Simulation summary

| Formula | Symmetry | Case | Functional | Remark | Result |
|---|---|---|---|---|---|
| amorphous Ta42Ti27Zr21Hf10 oxide | - | - | r2SCAN+rVV10 | a learned potential made the glass | specific heat capacity in the harmonic approximation at 500 K 0.437 J/g·K; specific heat capacity in the harmonic approximation at 600 K 0.453 J/g·K |
| monoclinic ScSbS3 | P21/m | - | G₀W₀@r2SCAN (with r2SCAN's spin-orbit coupling added) | - | computed lowest direct energy gap at the G0W0 level including spin–orbit interaction 2.14 eV; smallest vertical gap minus band gap by single-shot GW including spin-orbit effects 0.36 eV |
| triclinic C22H42N4NiO6 | P-1 | - | r2SCAN+rVV10 | - | computed min. direct gap 3.45 eV |
| BaSrI3Cl | R3m | - | PBEsol | - | volume per atom 40.3 Å³ per atom |
| cubic MgSc3O | Pm-3m | applied [110]–[001] shear of +3% | HSE06 | - | D(E) averaged from about 0.2 eV below to about 0.2 eV above E_F 0.429 states/eV per atom; E_strain 4.248 meV/atom; shear component of the stress tensor 2.521 GPa |
| tetragonal ScHf4Co5 | P4/mmm | - | r2SCAN | - | electronic DOS at the Fermi energy 0.36 per eV per atom |
| Al(110)/orthorhombic CsPbBr3(010) | - | - | r2SCAN+rVV10 with HSE06 band edges | this method failed a lab check: a barrier's change between two metals on one substrate | hole Schottky barrier 1.11 eV |
| trigonal La2Ti4O11 | P321 | - | r2SCAN | - | magnetic moment per atom 0.00 μB/atom |
| TlPrTe2 | R-3m | - | HSE06 | - | κ_L along a at 300 K (HSE06, BTE) 0.93 W/mK; lattice thermal conductivity κ_b at 300 K from HSE06 BTE calculations 0.93 W/mK; lattice thermal cond. κ_latt ∥ c (T = 300 K, HSE06, Boltzmann eq.) 0.64 W/mK; phonon mean free path at 50% cumulative lattice thermal conductivity at 300 K (BTE, HSE06) 11.3 nm; Tr(κ_L)/3 of the isotope-pure crystal at 300 K from the phonon Boltzmann equation with HSE06 0.83 W/mK; 4ph share of the total scattering rate of heat-carrying phonons at 300 K (HSE06 phonon BTE) 20.9 % |
| wurtzite-stannite Cu2HgSiS4 | - | Al at the Si position (Al_Si), growth conditions giving the lowest defect formation energy | r2SCAN with HSE06 band edges | - | defect formation energy ΔH_D,q (q = 0, E_F = E_V) 1.10 eV; defect formation energy ΔH_D,q (q = -1, E_F = E_V) 1.17 eV |
| rutile germanium dioxide | P42/mnm | As at the Ge position next to Ga at the Ge position (As_Ge–Ga_Ge) | r2SCAN | - | lowest energy found at a separation of 4.41 Å relative to the nearest-neighbor pair (charge state 0) 0.24 eV |
| rhombohedral ScPdCu3Ni | R3m | +1% biaxial strain parallel to (0001) | PBEsol | - | volume per atom 13.2 Å³ per atom |
| orthorhombic SrAlH5 | Pbcm | hole transport | HSE06 + SOC | - | thermoelectric power (TEP) at 300 K with doping of 1e+18 per cubic centimetre 435 μV/K; thermoelectric power (TEP) at 300 K with doping of 1e+19 per cubic centimetre 243 μV/K; thermoelectric power (TEP) at 300 K with doping of 1e+20 per cubic centimetre 96 μV/K; thermoelectric power (TEP) at 300 K with doping of 1e+21 per cubic centimetre 98 μV/K |
| CsRb2InBr2Cl2 | P2/m | - | PBEsol | - | mean clamped-ion dielectric constant 3.013; static refractive index n(0) averaged over directions 1.736 |
| cubic Hf3Ni3As4 | I-43d | T/K = 600 | r2SCAN | - | phonon frequency at 50% of cumulative κ_lat (grain size 100 nm) 47 cm-1; phonon frequency at 90% of cumulative κ_lat (grain size 100 nm) 158 cm-1 |
| tetragonal Mn2Pd9Te | P4/mmm | - | r2SCAN | - | electronic DOS at the Fermi energy 0.74 per eV per atom |